DFT results

triclinic ordered Ga₀.₅Al₁.₅O₃ in P1̄, triclinic, point defect Al_Ga / r2SCAN, against HSE06's band edges / donor depth below Ec: 5.08 eV / deepest defect transition level, from the nearer of the VBM and CBM: 0.68 eV
cubic Cs₄Ag₃CuF₁₂ in Im3̄m, cubic / r2SCAN+U / principal EFG component Vzz at the Cu site: 0.00 ×10²¹ V/m²
orthorhombic ZnGaAlO₄ in Imma, orthorhombic, conduction electrons / HSE06+SOC / maximum PF/τ at room temperature: 2.4 ×10¹⁰ W/(m K² s) / maximum PF/τ at 600 K: 6.5 ×10¹⁰ W/(m K² s) / maximum PF/τ at 900 K: 12 ×10¹⁰ W/(m K² s)
DyRu2Zn20 in Fd-3m / DFT (r2SCAN) / principal EFG component Vzz at the Dy site: 0.00 ×10²¹ V/m² / principal EFG component Vzz at the Ru site: -8.49 ×10²¹ V/m² / quadrupole asymmetry parameter for ruthenium: 0.00 / absolute value of the nuclear quadrupole coupling constant of ruthenium: 94.4 MHz / highest nuclear quadrupole resonance frequency of ruthenium: 28.3 MHz
cubic Hf₄C in Pm3̄m, cubic / DFT (r2SCAN) / lowest Γ-point phonon frequency excluding acoustic modes (imaginary reported as negative): 82.65 cm-1
tetragonal Fe₂Be in I4/mcm, tetragonal, (310) surface / DFT (r2SCAN) / work function φ: 4.3 eV
monoclinic Y₂Fe₂C₃ in C2/m, monoclinic / DFT (r2SCAN) (remark: metallic, and in good metals electrons carry most of the heat) / ratio of bulk modulus to shear modulus: 1.99 / compressional wave velocity: 6.13 km/s / transverse wave speed cT: 3.36 km/s / vm: 3.75 km/s / θD: 472 K / minimum lattice thermal conductivity: 1.3 W/mK
cubic In₂O₃(100)/HfO₂(001) [Pbca] heterojunction / r2SCAN+rVV10 with HSE06 band edges / Ev(In₂O₃) - Ev(HfO₂): 0.75 eV / Ec(In₂O₃) - Ec(HfO₂): -2.66 eV
Y5AgS4 in C2/m / DFT (r2SCAN) / unscreened free-carrier plasma energy ħω_p: 2.92 eV / smallest eigenvalue of the unscreened plasma frequency tensor: 2.57 eV / lowest plasmon energy: 15.21 eV / plasmonic quality factor −ε1/ε2 at 633 nm: 0.66 / solar-weighted absorptance of an optically thick sample: 43 % / T_lum (film thickness 10 nm): 47 %
monoclinic C₁₀H₁₂FNO₃ in P2₁, monoclinic / r2SCAN+rVV10 / principal EFG component Vzz at the N site: 2.56 ×10²¹ V/m² / quadrupole asymmetry parameter for nitrogen: 0.75 / absolute value of the nuclear quadrupole coupling constant of nitrogen: 1.27 MHz / highest nuclear quadrupole resonance frequency of nitrogen: 1.19 MHz / principal EFG component Vzz at the F site: 27.4 ×10²¹ V/m² / quadrupole asymmetry parameter for fluorine: 0.17
monoclinic BaCaGaGeN in P2₁/m, monoclinic / DFT (r2SCAN) / lightness in the CIE L*a*b* color space: 69 / CIELAB a* (+ red, − green): -3 / CIE b*: -1 / chroma C*: 3
monoclinic Ag₂HgSiTeSe₃ in Cm, monoclinic / r2SCAN+SOC (remark: The undoped crystal's own electrons and holes change the coefficient by 10 μV/K or more up to 10¹⁹ per cm³ at 600 K and up to 10²⁰ at 900 K, and the second set's often at heavier doping and lower temperature too. Those values, of which some even have their sign reversed, hang on the gap, and on giving electrons and holes the same relaxation time. r2SCAN usually makes a gap too narrow. HSE06 gives these bands a gap of 0.81 eV) / lowest principal conductivity over scattering time at room temperature without doping: 0.0029 ×10¹⁸ per Ω m s / lowest principal conductivity over scattering time at 600 K without doping: 0.18 ×10¹⁸ per Ω m s / lowest principal conductivity over scattering time at 900 K without doping: 0.78 ×10¹⁸ per Ω m s
cubic CsAu(100) covered by trigonal Te(101̄0) / r2SCAN+rVV10 / ideal work of separation (W_sep): 0.77 J m⁻² / shortest interatomic distance across the interface: 2.58 Å / interface dipole potential: 0.48 eV
trigonal YSn₂TaN₄ in P3̄m1, trigonal / r2SCAN+rVV10 / ΔEf: -0.8 eV atom⁻¹
monoclinic Y₂Pt₂Ge in C2/c, monoclinic / DFT (r2SCAN) / DOS at the Fermi level (SOC included): 0.53 per eV per atom
trigonal LiCo₆Ge₆ in P3̄1m, trigonal, point defect Sb_Ge (site 3 of 3), substitution level 1/18 / DFT (r2SCAN) / electronic DOS in a window of about ±0.4 eV centered on the Fermi energy: 0.616 states/eV per atom